MgZr2Zn (space group P4mm); MACE-MPA-0 (machine-learned potential); lowest zone-center optical phonon frequency (negative if imaginary): 95.11 1/cm